Ga<sub>2</sub>In<sub>3</sub>P<sub>2</sub>Sb<sub>3</sub> [R3m, #160]
functional: GAM
cell volume (hexagonal axes): 934.9 Å³
number of atoms in the cell: 30

BaFe2ZrO6 [P4/mmm]
functional: rigid-ion Morse (force field)
cell volume: 115.3 Å³
number of atoms in the cell: 10

Nb<sub>5</sub>Pd<sub>2</sub>Zr<sub>3</sub> [Amm2, #38]
functional: r2SCAN
cell volume (20 atoms): 372.7 Å³

Ni2CuAl [Pmmm]
functional: MACE-MPA-0 (machine-learned potential)
cell volume: 46.80 Å³
number of atoms in the cell: 4
volume per atom: 11.70 Å³

AgNa<sub>3</sub>O<sub>2</sub> [Ibam, #72]
functional: HSE06
cell volume (Z = 4): 351.1 Å³
volume per atom: 14.63 Å³

RuRhPt6 [P4/mmm]
functional: r2SCAN
cell volume: 119.7 Å³
number of atoms in the cell: 8

rock-salt hafnium carbide [Fm-3m, #225]
functional: PBEsol
cell volume: 98.52 Å³
number of formula units Z: 4

I<sub>4</sub>K<sub>2</sub>Se [I4/mmm, #139]
functional: HSE06
cell volume: 628.3 Å³
number of formula units Z: 2

Au<sub>6</sub>GeIn<sub>2</sub> [C2/m, #12]
functional: PBEsol
cell volume: 331.2 Å³
number of atoms in the cell: 18
volume per atom: 18.40 Å³

Al<sub>3</sub>Ge<sub>2</sub>PdSc<sub>3</sub> [P-62m, #189]
functional: r²SCAN+rVV10
cell volume: 156.1 Å³
number of atoms in the cell: 9

CaF<sub>6</sub>Te [C2/m, #12]
functional: SevenNet-l3i5 (machine-learned potential)
cell volume: 317.8 Å³
number of atoms in the cell: 16

Rb2PdI6 [Fm-3m]
functional: BLYP
cell volume (Z = 4): 1702 Å³

nickel diselenide [R-3m, #166]
functional: LDA
cell volume (hexagonal axes, Z = 3): 168.9 Å³
volume per atom: 18.77 Å³

BaAu3Ge [P4/nmm]
functional: PET-MAD-S 1.6 (machine-learned potential)
cell volume: 236.1 Å³
number of formula units Z: 2

Ge<sub>11</sub>Si<sub>3</sub>Sn<sub>2</sub> [Pm, #6]
functional: GFN1-xTB (tight binding)
cell volume: 396.4 Å³
number of formula units Z: 1

SSiTe [P2<sub>1</sub>/c, #14]
functional: r²SCAN+D4
cell volume: 343.0 Å³
number of atoms in the cell: 12

Sn4Se3Te [Cmmm]
functional: HSE12
cell volume: 456.7 Å³
number of formula units Z: 2

BeCd<sub>3</sub>Se<sub>6</sub>Sn<sub>2</sub> [P3m1, #156]
functional: PET-MAD-S 1.6 (machine-learned potential)
cell volume (Z = 1): 348.3 Å³

Ga<sub>7</sub>InTe<sub>8</sub> [P3m1, #156]
functional: SevenNet-0+D3(BJ) (machine-learned potential)
cell volume (16 atoms): 488.7 Å³

Al<sub>2</sub>Ga<sub>2</sub>InP<sub>5</sub> [Imm2, #44]
functional: GFN1-xTB (tight binding)
cell volume: 451.9 Å³
number of formula units Z: 2

Mo<sub>5</sub>N<sub>6</sub>W [C2/m, #12]
functional: r2SCAN
cell volume: 240.5 Å³
number of atoms in the cell: 24

Al<sub>2</sub>Cu<sub>4</sub>ScTi [P4/mmm, #123]
functional: LDA
cell volume: 106.7 Å³
number of atoms in the cell: 8
volume per atom: 13.34 Å³

SrZn2Sb2 [P4/nmm]
functional: r²SCAN+rVV10
cell volume (Z = 2): 250.7 Å³

CuIrO<sub>3</sub> [P2/m, #10]
functional: r2SCAN
cell volume: 865.6 Å³
number of atoms in the cell: 80

AlN<sub>2</sub>Y [P3m1, #156]
functional: PET-OMAD-S (machine-learned potential)
cell volume: 112.1 Å³
number of atoms in the cell: 8

monoclinic C<sub>5</sub>Nb<sub>6</sub>
functional: r2SCAN
cell volume: 269.1 Å³
number of atoms in the cell: 22

Be2InSi2N5 [C2]
functional: r2SCAN
cell volume (20 atoms): 190.6 Å³
volume per atom: 9.530 Å³

Cu2YGaSe4 [I-42m]
functional: PBEsol
cell volume (16 atoms): 375.1 Å³

marshite (copper(I) iodide)
functional: r²SCAN+D3(BJ)
cell volume: 216.1 Å³
number of formula units Z: 4
volume per atom: 27.02 Å³

Pt7Pd [Fm-3m]
functional: rMS-RPBEl
cell volume (Z = 4): 477.5 Å³
volume per atom: 14.92 Å³

Ir<sub>2</sub>Ni<sub>3</sub>Rh<sub>3</sub> [C2/m, #12]
functional: r2SCAN
cell volume (Z = 2): 205.4 Å³

orthorhombic indium vanadate
functional: r²SCAN+D3(BJ)-ATM
cell volume (24 atoms): 322.3 Å³
volume per atom: 13.43 Å³